DFT results

The 237Np Mössbauer effect in Cs2Np2(PO4)F7 (space group P21/c, No. 14) was studied in r2SCAN, where its mean isomer shift against NpAl2 equals -5 mm/s.